DFT results

PBEsol predicts that a neutral As vacancy (site 2 of 5) in Ga6Al2P3As5 [Pm] (32-atom cell, from the pure elements) has a ΔE$_f$ of 3.40 eV.
r²SCAN gives intermetallic Hf$_5$IrZn$_4$ [P4/mmm] an average Bader volume per Hf atom of 15.6 Å3, an average Bader volume per Ir atom of 23.6 Å3 and an average Bader volume per Zn atom of 18.5 Å3.
r²SCAN predicts that the zinc hafnium oxide Zn$_2$HfO$_4$ [C2/m] has an electron effective mass of 0.36 m0.
r2SCAN+U predicts that YCdCr2O8 [I-4m2] has a magnetic moment per atom of 0.08 Bohr magnetons per atom.
r2SCAN+U shifted to the HSE06 gap predicts that the lithium chromium vanadium oxide Li$_4$CrVO$_6$ [C2] has a computed absorption onset energy minus bandgap of 0.06 eV, a direct absorption edge (α = 10 μm⁻¹) of 2.64 eV, a 589 nm absorption coefficient due to k-conserving transitions of 0.00 per μm and an ideal solar cell efficiency for a 0.5 μm thick absorber with direct absorption only of 10.3 %.
r2SCAN+U+rVV10 predicts that the sodium manganese bromide Na$_2$MnBr$_6$ [P2$_1$/c] has a formation energy relative to the convex hull of 71 meV per atom and a ρ$_{calc}$ of 4.07 g cm⁻³.
r2SCAN+rVV10 predicts that C12H7Br3O [P-1] has an average Bader volume per C atom of 10.6 Å3, an average Bader volume per H atom of 6.7 Å3, an average Bader volume per O atom of 14.0 Å3 and an average Bader volume per Br atom of 35.7 Å3.
r²SCAN predicts that intermetallic Ca$_2$Pt$_2$Pb [C2/c] has a magnetic moment per atom of 0.00 Bohr magnetons per atom.
r2SCAN+U+rVV10 gives KCaCo2Cl8 [P-1] a saturation magnetization of 0.26 T.
r2SCAN+rVV10 predicts that the cesium potassium silver oxide CsK$_2$AgO [P4/mmm] has a hole effective mass in the ab plane of 20 m0 and a hole mass parallel to the c-axis of 0.40 m0.
r²SCAN gives intermetallic TaNi$_6$In [P4/mmm] a magnetic moment per atom of 0.00 Bohr magnetons per atom.
r2SCAN with HSE06 band edges gives Mg on Tb's site in Rb2TbYO4 [P-3m1] a ZPL position for electron capture by a center of charge 0 of 3.99 eV, a relaxation energy for electron capture in charge state 0 of 1.22 eV, an average vibrational quantum for electron capture by a centre of charge 0 of 44 meV, a lower-bound estimate of the Huang–Rhys parameter S for electron trapping in charge state 0 of 27.7, a classical electron capture barrier for charge state 0 of 1.56 eV and a PL peak position for radiative electron capture by the 0 charge state of 2.76 eV.
PET-MAD-S 1.6 (machine-learned potential) predicts that the potassium sodium hydride K$_2$Na$_3$H$_5$ [C2/m] has a lowest q = 0 optical phonon frequency ν$_{opt}$ (minus sign if imaginary) of 86.44 cm⁻¹.
LDA predicts that Fe6NO [R-3] has a computed energy band gap of 0.00 eV.
r2SCAN+rVV10 predicts that intermetallic CsRb$_4$NaBi$_2$ [P$\bar{6}$m2] has a small-sphere absorption in water over the 400–700 nm range of 15 μm²/μm³ and a small-sphere absorption in water over the 700–1350 nm range of 3.9 μm²/μm³.
r²SCAN predicts that the lanthanum magnesium boride LaMgB [Cmcm] has a n(La 5d) per atom summed over filled states of 2.4, an occupied La 5d band centre relative to E$_F$ of -1.67 eV, a n(La 4f) per atom summed over filled states of 0.1, an occupied La 4f band centre relative to E$_F$ of -1.42 eV, a n(B 2p) per atom summed over filled states of 2.4 and an occupied B 2p band centre relative to E$_F$ of -3.38 eV.